SrB<sub>2</sub>Se<sub>4</sub> (Cc, no. 9); r2SCAN; high-frequency dielectric constant: 5.29; ionic dielectric constant ε<sub>ion</sub>: 5.85; optical refractive index: 2.30; Δn: 0.168; optical reflectivity at photon energies below E<sub>g</sub>: 0.155; electronic polarisability: 23.2 Å³ per formula unit